Calculated properties

CoPuSn in P-62m by r2SCAN → field gradient Vzz (Sn) 6.35 ×10²¹ V/m², field gradient's asymmetry (Sn) 0.51
InPSZn in R3m, (01-18) surface plane by r2SCAN → surface energy 0.58 J/m²